DFT results

According to optB88-vdW, cubic perovskite CaFeO3 (Pm-3m, no. 221) has a cell volume V of 52.95 Å³, a number of atoms in the cell of 5 and a volume per atom of 10.59 Å³.
At the HISS level, monoclinic C6Ge5Sn3 (Cm, no. 8) shows a volume of the conventional unit cell of 444.6 Å³ and a number of formula units Z of 2.
At the SG4 level, monoclinic SnTi2Zn (C2/m, no. 12) shows a cell volume V (8 atoms) of 133.5 Å³ and a volume per atom of 16.69 Å³.
At the LDA level, rhombohedral InLi5Tl (R3m, no. 160) shows a unit-cell volume (hexagonal axes, 21 atoms) of 355.1 Å³.
At the PBEsol level, tetragonal Sn3Sr5 (I4/mcm, no. 140) shows a volume of the unit cell (32 atoms) of 1166 Å³.
At the PBEsol level, YZrCoNiAl (Pmm2) shows a unit cell volume of 167.3 Å³ and a number of formula units Z of 2.
At the rev-vdW-DF2 level, Se (C2/m) shows a unit cell volume of 136.6 Å³ and a number of atoms in the cell of 6.
At the r2SCAN level, cubic CuO6Sr2Ta (Fm-3m, no. 225) shows a unit cell volume of 488.0 Å³ and a number of formula units Z of 4.